DFT results

Compound & Symmetry & Method & Result \\
\hline
BaZrAs2O8 & C2/m & vdW-DF3-opt1 & unit cell volume (Z = 2) 379.5 Å³ \\
trigonal Ge3WN6 & P3m1 & DFT-r2SCAN & unit cell volume 108.3 Å³; number of atoms in the cell 10 \\
zinc blende TaC & - & PET-MAD-S 1.6 (machine-learned potential) & unit cell volume (8 atoms) 111.8 Å³ \\
trigonal V2LiF6 & P321 & r2SCAN+U & unit cell volume 294.8 Å³; number of formula units Z 3 \\